Calculated properties

Cu1 Mn1 N1 Ni2 (P4/mmm); MACE-MPA-0 (machine-learned potential) (remark: not the ground state; without LO-TO splitting); highest optical phonon frequency at Γ: 577 cm^-1
Ba2 Nb2 O7 (C2/m), under uniaxial strain of -3% in the [010] direction; PBEsol (remark: without LO-TO splitting); highest optical phonon frequency at Γ: 879 cm^-1
In3AlSb4 (I-42m); PBEsol (remark: without LO-TO splitting); highest optical phonon frequency at Γ: 297 cm^-1
Al7 Ni5 (Amm2); MACE-MPA-0 (machine-learned potential) (remark: without LO-TO splitting); highest optical phonon frequency at Γ: 352 cm^-1
As4 Cd2 Ge1 Si1 (I-4), external pressure of 1.5 GPa; HSE06 (remark: without LO-TO splitting); highest optical phonon frequency at Γ: 396 cm^-1
Ag3 Pt5 (Amm2), with the lattice vectors of Ag3Au5; PBEsol (remark: without LO-TO splitting); highest optical phonon frequency at Γ: 167 cm^-1
Tl2SeSO5 (P1), on the lattice of Cs2SeSO5; PBEsol (remark: without LO-TO splitting); highest optical phonon frequency at Γ: 1051 cm^-1
As1 Ca2 Mg1 P1 (Cmc21); r2SCAN (remark: without LO-TO splitting); highest optical phonon frequency at Γ: 351 cm^-1